[r2SCAN] TiNbNi2 (P4/mmm): main component V_zz of the EFG tensor at Ti = 1.51 ×10²¹ V/m², asymmetry parameter η of the Ti EFG tensor = 0.00, absolute value of the nuclear quadrupole coupling constant of titanium = 9.03 MHz, Ti NQR frequency ν_NQR (highest line) = 1.94 MHz, main component V_zz of the EFG tensor at Nb = -0.98 ×10²¹ V/m², asymmetry parameter η of the Nb EFG tensor = 0.00
[r²SCAN50] AuCdAlTe3 (Cm): theoretical E_g = 3.0 eV